First-principles data

Formula, Functional, Remark, Result
Pnna SnWO4(110) with an I4_1/a CaMoO4(101) overlayer, r2SCAN+rVV10 with HSE06 band edges, -, valence band offset E_v(CaMoO4) − E_v(SnWO4) -1.05 eV; conduction band offset E_c(CaMoO4) − E_c(SnWO4) 1.99 eV
R-3m RbNdO2(10-14) on I-42d CuGaS2(110), r2SCAN+rVV10 with HSE06 band edges, 4f levels left out, valence band offset E_v(RbNdO2) − E_v(CuGaS2) -0.636 eV; conduction band offset E_c(RbNdO2) − E_c(CuGaS2) 1.97 eV